Simulation summary

MgFe2P2 [I4/mmm]
functional: r²SCAN
principal component of the electric field gradient at the phosphorus site: 3.18 ×10²¹ V/m²
ηQ(P): 0.02

TiNbCu4 [Immm]
functional: r²SCAN
principal component of the electric field gradient at the titanium site: 0.94 ×10²¹ V/m²
ηQ(Ti): 0.03
magnitude of CQ(Ti): 5.60 MHz
highest Ti NQR frequency: 1.20 MHz
principal component of the electric field gradient at the niobium site: 9.57 ×10²¹ V/m²
ηQ(Nb): 0.02

Th2AlH4 [I4/mcm]
functional: r²SCAN
principal component of the electric field gradient at the thorium site: -13.8 ×10²¹ V/m²
ηQ(Th): 0.43
magnitude of CQ(Th): 1039 MHz
highest Th NQR frequency: 301 MHz
principal component of the electric field gradient at the aluminum site: 2.50 ×10²¹ V/m²
ηQ(Al): 0.00

LiPdPtGa [I-4m2]
functional: r²SCAN
principal component of the electric field gradient at the lithium site: -0.04 ×10²¹ V/m²
ηQ(Li): 0.00
magnitude of CQ(Li): 0.041 MHz
highest Li NQR frequency: 0.020 MHz
principal component of the electric field gradient at the palladium site: 4.76 ×10²¹ V/m²
ηQ(Pd): 0.00

Y2Mn17C3 [R3]
functional: r²SCAN
principal component of the electric field gradient at the carbon site: 0.89 ×10²¹ V/m²
ηQ(C): 0.82

Pd4Sc5Si6 [Immm, orthorhombic]
functional: r²SCAN
principal component of the electric field gradient at the palladium site: 5.68 ×10²¹ V/m²
ηQ(Pd): 0.50
magnitude of CQ(Pd): 90.7 MHz
highest Pd NQR frequency: 26.1 MHz

Fe2SrP2 [I4/mmm, tetragonal]
functional: r²SCAN
principal component of the electric field gradient at the phosphorus site: -0.59 ×10²¹ V/m²
ηQ(P): 0.23

CaAgRuF6 [P42nm]
functional: r²SCAN
principal component of the electric field gradient at the silver site: 3.18 ×10²¹ V/m²
ηQ(Ag): 0.96
principal component of the electric field gradient at the calcium site: 2.00 ×10²¹ V/m²
ηQ(Ca): 0.01
magnitude of CQ(Ca): 1.97 MHz
highest Ca NQR frequency: 0.423 MHz

V8NbHf3 [R3m, rhombohedral]
functional: r²SCAN
principal component of the electric field gradient at the niobium site: -0.85 ×10²¹ V/m²
ηQ(Nb): 0.00
magnitude of CQ(Nb): 6.54 MHz
highest Nb NQR frequency: 1.09 MHz

MoRbCsSeS2 [C2/m, monoclinic]
functional: r²SCAN+rVV10
principal component of the electric field gradient at the cesium site: 3.29 ×10²¹ V/m²
ηQ(Cs): 0.08
magnitude of CQ(Cs): 0.273 MHz
highest Cs NQR frequency: 0.058 MHz
principal component of the electric field gradient at the rubidium site: 2.40 ×10²¹ V/m²
ηQ(Rb): 0.13

MgRh4Zn5 [C2/m]
functional: r²SCAN
principal component of the electric field gradient at the magnesium site: 0.79 ×10²¹ V/m²
ηQ(Mg): 0.39
magnitude of CQ(Mg): 3.80 MHz
highest Mg NQR frequency: 1.11 MHz

Rh12NiFe3 [P4/mmm, tetragonal]
functional: r²SCAN
principal component of the electric field gradient at the nickel site: 0.34 ×10²¹ V/m²
ηQ(Ni): 0.00
magnitude of CQ(Ni): 1.32 MHz
highest Ni NQR frequency: 0.661 MHz